Calculated properties

* SrCa$_5$Ag$_6$ (P2/m): optB88-vdW density of states N(E) averaged over approximately E$_F$ ± 0.4 eV 0.678 states/eV per atom
* CsNiNbO$_2$F$_4$ (C2): r2SCAN+U electron effective mass perpendicular to the bc plane 0.70 m_0, effective electron mass in the b direction 17 m_0, electron effective mass along the c axis 36 m_0
* amorphous Sn66In16Si12Zn6 oxide: r2SCAN+rVV10 (remark: a learned potential made the glass) volumetric mass density 6.189 g/cm³, elastic modulus 122.844 GPa, mean coordination of the cations 5.598, mean bond length 2.050 Å, energy of formation ΔE$_f$ -1.877 eV/atom
* rock-salt calcium telluride (Fm$\bar{3}$m), NSP calculation: DFT-r2SCAN G 26.3 GPa, Young's modulus E 64.6 GPa
* Ca$_2$SrBr$_6$ (P$\bar{6}$2m): DFT-r2SCAN ρ$_{calc}$ 4.184 g/cm³, average nearest-neighbor distance ⟨d$_{NN}$⟩ 3.058 Å, unit-cell edge length a 7.912 Å, unit cell dimension c 4.737 Å, average nearest-neighbor distance at the 9-coordinate Ca site 3.229 Å
* Ba$_4$AgAuO$_6$ (Cmcm), T/K = 600: DFT-r2SCAN κ$_L$ ∥ a (within one 100 nm grain) 1.4 W m-1 K-1, lattice thermal conductivity along the b axis within a single 100 nm grain 1.2 W m-1 K-1, single-grain lattice thermal conductivity κ$_l$ (c axis, 100 nm grain) 1.1 W m-1 K-1
* AuCu4Er (100) surface (F-43m), terminated by a half layer of Au, with 2 Cu beneath: DFT-r2SCAN perpendicular relaxation of the outermost gold atoms away from the slab's central plane -0.34 Å
* SnIr2S5 (P2/m): r2SCAN+rVV10 E$_f$ -0.56 eV/atom
* F-43m CdTe(110) on I-42m Ag2BaGeS4(001): r2SCAN+rVV10 with HSE06 band edges valence-band edge of CdTe above that of Ag$_2$BaGeS$_4$ 0.00817 eV, conduction-band edge of CdTe above that of Ag$_2$BaGeS$_4$ -0.327 eV
* SrO(100)/MgTi$_2$O$_5$(110) heterointerface: r2SCAN+rVV10 with HSE06 band edges valence-band edge of SrO above that of MgTi$_2$O$_5$ 0.637 eV, conduction-band edge of SrO above that of MgTi$_2$O$_5$ 0.961 eV
* Cu2CdSiSe4 (I-42m), electrons: HSE06 + spin-orbit coupling thermopower at 600 K for a doping level of 1e+18 cm⁻³ -334 μV/K, thermopower at 600 K for a doping level of 1e+19 cm⁻³ -155 μV/K, thermopower at 600 K for a doping level of 1e+20 cm⁻³ -51 μV/K
* Sc$_3$ZrN$_4$ (P2/c): DFT-r2SCAN magnetic moment 0.00 μB per atom
* Cu$_2$Au$_8$Ga (C2/m): DFT-r2SCAN CIELAB lightness L* 84, CIELAB a* 3, color parameter b* 13, chroma in the CIE L*a*b* colour space 13
* Cs$_2$ScV$_3$F$_{12}$ (R$\bar{3}$m): r2SCAN+U DOS at the Fermi level 0.11 per eV per atom
* orthorhombic samarium aluminate: revPBE+D3 E$_f$ -3.29 eV/atom; vs lab value: formation enthalpy -1790 kJ/mol (perovskite, 298 K)
* K2SrNi4Ge4 (I4/mmm): DFT-r2SCAN magnetic moment 0.00 μB per atom